formula & space group & case & theory & result \\
\hline
tetragonal W$_{5}$Cr$_{4}$ & I4/mmm, tetragonal & - & SevenNet-0 (machine-learned potential) & lowest zone-center optical phonon frequency (negative if imaginary) 61.24 cm⁻¹ \\
Sr2GeO4 & Ama2 & - & r2SCAN & harmonic average of the effective mass of holes over crystal directions 1.081 mₑ \\
monoclinic La$_{2}$CeBr$_{6}$ & C2/m, monoclinic & - & r²SCAN+rVV10 & μ_La 0.31 Bohr magnetons; μ_Ce 1.53 Bohr magnetons \\
monoclinic Cu$_{2}$CdSiSeS$_{3}$ & Cm, monoclinic & antisite sulfur on the selenium sublattice, in the growth that favours it most & r²SCAN with HSE06 band edges & formation energy (E$_{F}$ = E$_{g}$/2) -0.08 eV \\